Simulation summary

orthorhombic Ba4Te3Se (space group Cmmm) by r2SCAN and r2SCAN+rVV10 → electronic permittivity 5.26, ionic permittivity 6.45, refractive index 2.29, birefringence 0.002, reflectance below the gap 0.154, electronic polarisability 46.3 Å³ per formula unit
tetragonal SrRhAl6 (space group P4/mmm) by r2SCAN+SOC → density of states within about 0.2 eV of the Fermi level 0.335 states/eV per atom
rhombohedral YNi4ZnAl2 (space group R-3m) by r2SCAN meta-GGA → field gradient Vzz (Al) 2.10 ×10²¹ V/m², field gradient's asymmetry (Al) 0.00, quadrupole coupling size (Al) 7.44 MHz, highest NQR line (Al) 2.23 MHz
Sc3Ru2 (space group I4/mmm), 99Ru Mössbauer spectrum by r2SCAN meta-GGA → isomer shift against Ru metal (Ru) -0.07 mm/s, quadrupole coupling (Ru) 0.20 mm/s, field gradient Vzz (Ru) 2.61 ×10²¹ V/m², field gradient's asymmetry (Ru) 0.00
orthorhombic CaY2Te4 (space group Imma) by r2SCAN+rVV10 → hole mass (along b) 0.48 m_e, hole mass (along c) 0.68 m_e, hole mass (along a) 0.76 m_e
monoclinic Ba2Ni3O8 (space group C2/m), temp. 600 K by r2SCAN+U → frequency below which heat is carried in 100 nm grains (50%) 81 cm-1, frequency below which heat is carried in 100 nm grains (90%) 315 cm-1
MgCdTe2 (space group Cm), interstitial H by DD-RSH-CAM → transition level above valence band (+1/-1) 1.55 eV, transition level below conduction band (+1/-1) 1.38 eV
CuZn2WAs4 (space group I-42m) by HSE06 hybrid DFT → lowest optical phonon at the zone centre (negative if imaginary) 47.23 cm⁻¹
tetragonal BaIr2B2 (space group I4/mmm), conduction electrons by HSE06 + spin-orbit coupling → Seebeck coefficient at 300 K (doping 1e+18 per cm³) 3 μV/K, Seebeck coefficient at 300 K (doping 1e+19 per cm³) 3 μV/K, Seebeck coefficient at 300 K (doping 1e+20 per cm³) 3 μV/K, Seebeck coefficient at 300 K (doping 1e+21 per cm³) 9 μV/K
Nb2Fe3Ir (space group P63/mmc) by r2SCAN meta-GGA → absorption of a small sphere in water (400 to 700 nm) 11 μm²/μm³, absorption of a small sphere in water (700 to 1350 nm) 3.6 μm²/μm³
orthorhombic Sc5Sb2Te2 (space group Cmce), Mössbauer signal from 121Sb nuclei by r2SCAN meta-GGA → isomer shift against InSb (Sb) 1.65 mm/s, quadrupole coupling (Sb) -2.32 mm/s, field gradient Vzz (Sb) 5.28 ×10²¹ V/m², field gradient's asymmetry (Sb) 0.54
monoclinic Ca3B2S6 (space group C2/c) by r2SCAN meta-GGA → hole mass (along [10−1]) 0.74 m_e, hole mass (along b) 1.1 m_e
HfCoAs (space group P4/nmm) by r2SCAN meta-GGA → density 11.55 g/cm³, energy above competing phases 86 meV/atom, cohesive energy 5.38 eV/atom, states at Fermi level 0.30 per eV per atom
hexagonal Fe3GaAs (space group P-6m2) by r2SCAN + spin-orbit coupling → magnetic anisotropy constant 0.49 MJ/m³, magnetic anisotropy energy 0.071 meV per magnetic atom, magnetic anisotropy field 0.99 T, magnetic hardness parameter 0.63, bound on the energy product 310 kJ/m³, spin magnetisation 1.25 T
BaVO2(AsO4) (space group P21/c) by r2SCAN meta-GGA → electron Frohlich coupling 13.9, mean longitudinal polar phonon 48 meV
Rb2AgAs3Se6 (space group P21/c), Se vacancy, site 4e at 0.25 0.58 0.96 by r2SCAN+rVV10 with HSE06 band edges (remark: further charges may be stable) → emission width at 300 K (electron capture at charge +2) 0.38 eV
InSbSe (space group Cm) by r2SCAN and r2SCAN+rVV10 → largest Pockels coefficient 7.00 pm/V, largest n3r 141 pm/V, largest n3r over the permittivity along the field 16.9 pm/V
PdSe(100)/Mg2Si(111) interface by r2SCAN+rVV10 → work of separation 1.35 J/m², shortest distance across 2.38 Å, interface dipole 2.17 eV
β-W(100)/Ta2Te3(20-1) interface by r2SCAN+rVV10 → work of separation 1.66 J/m², shortest distance across 2.63 Å, contact potential 0.09 eV
orthorhombic Ti3VAl2 (space group Cmmm) by r2SCAN meta-GGA → electrons per atom (filled shells, Ti 3d) 3.0, band centre from the Fermi level (filled shells, Ti 3d) -1.58 eV, electrons per atom (filled shells, V 3d) 3.9, band centre from the Fermi level (filled shells, V 3d) -1.37 eV, electrons per atom (filled shells, Al 3p) 2.5, band centre from the Fermi level (filled shells, Al 3p) -2.85 eV
orthorhombic WMoSSe3 (space group Pmc21), freestanding sheet, 2L by DFT-LDA (remark: doubtful) → surface electron affinity 4.5 eV
Ni12AlSi3 (space group P4/mmm) by MACE-MPA-0 (machine-learned potential) → bulk modulus 194 GPa
hexagonal CaCoOS (space group P63mc) by r2SCAN meta-GGA → Curie Weiss temperature -246 K
Na2Pu2TiSe6 (space group C2/m) by r2SCAN+rVV10 → magnetisation 0.40 T, spin polarisation at Fermi level 100 %
CuPN2(100) on top of Na3Sb(0001) by r2SCAN+rVV10 with HSE06 band edges → valence offset (film less substrate) -0.73 eV, conduction offset (film less substrate) 1.67 eV
Ag3TaF8 (space group C222) by r2SCAN+rVV10 → distance to the next valence band 0.19 eV
PbxMn1−xS (x = 0.75) (space group Fm-3m), chemically disordered alloy by r2SCAN+rVV10 → mixing energy 56.5 meV/atom, interaction parameter 0.602 eV per shared site, density 6.92 g/cm³, volume above Vegard's law 1.9 %
triclinic C12H20N6O2 (space group P-1) by r2SCAN+rVV10 → energy above hull 142 meV/atom, cohesive energy 4.56 eV/atom, density 1.44 g/cm³
tetragonal CaNi2Sb2 (space group I4/mmm) by r2SCAN meta-GGA → states at the Fermi level per eV per atom of its element (Ca 3d) 0.27, states at the Fermi level per eV per atom of its element (Ni 3d) 0.55, states at the Fermi level per eV per atom of its element (Sb 5s) 0.035, states at the Fermi level per eV per atom of its element (Sb 5p) 0.30
ScAlO3 perovskite (space group Pnma), magnesium atom occupying an aluminum lattice site (Mg_Al) by r2SCAN with HSE06 band edges (remark: further charges may be stable) → unpaired electrons (charge 0) 1, unpaired electrons (charge -1) 0.00
hexagonal Y3Mg3RhIrCu (space group P-6) by r2SCAN meta-GGA → unscreened plasma energy of free electrons 3.30 eV, least unscreened plasma energy over polarisations 2.74 eV, plasmonic quality −ε1/ε2 at 633 nm 0.24, sunlight absorbed by an opaque piece 36 %, daylight through a 10 nm film 24 %, mean interband ε2 from 800 to 2500 nm 44
monoclinic CaB2O4 (space group C2/c) by HSE06 hybrid DFT → calculated band gap 7.2 eV